Simulation summary

Sr₂GaSbP (space group P2₁/m, no. 11) | r2SCAN+rVV10 | unit cell volume (10 atoms): 299.1 Å³ | volume per atom: 29.91 Å³